Formula  Symmetry  Method  Result
Pb₂AgClBr₄  #12  r2SCAN  cell volume V 452.7 Å³; number of atoms in the cell 16
ScTe₂  #164  r2SCAN+rVV10  unit cell volume 90.66 Å³; number of formula units Z 1
B11 AuTi  #129  B3LYP  unit cell volume 69.80 Å³; number of atoms in the cell 4
scheelite-type MoBaO₄  #88  r2SCAN+U  volume of the unit cell 402.5 Å³; number of formula units Z 4; volume per atom 16.77 Å³
AgCsS  #198  r2SCAN  volume of the conventional unit cell 351.7 Å³; number of formula units Z 4
Bi₂PdLa  #129  r2SCAN+rVV10  cell volume V (8 atoms) 216.6 Å³; volume per atom 27.08 Å³
V2Ir3Ga  P4/mmm  vdW-DF2  unit cell volume (6 atoms) 90.75 Å³
CaCu5-type Ni₅La  #191  PBEsol  unit cell volume 82.34 Å³; number of atoms in the cell 6
Al₃Cu₃NbTa  #99  BEEF-vdW  cell volume V (8 atoms) 120.6 Å³
Y₂BaS₄  #62  r2SCAN+rVV10  unit cell volume 713.7 Å³; number of atoms in the cell 28; volume per atom 25.49 Å³
InClBr2  Cm  rVV10  volume of the unit cell 482.7 Å³; number of formula units Z 4
alpha-LiBO₂  -  optB88-vdW  volume of the unit cell 148.2 Å³; number of atoms in the cell 16
ZrNbAs  I4/mmm  TM  unit cell volume (Z = 4) 217.7 Å³; volume per atom 18.14 Å³
CrFeNaO₅  #15  r2SCAN  unit cell volume 385.3 Å³; number of formula units Z 4
ZrNbPb₂O₆  #123  PBE  cell volume 141.7 Å³; number of atoms in the cell 10; volume per atom 14.17 Å³
CrNiCdO₄  #74  r2SCAN  volume of the conventional unit cell (28 atoms) 313.0 Å³; volume per atom 11.18 Å³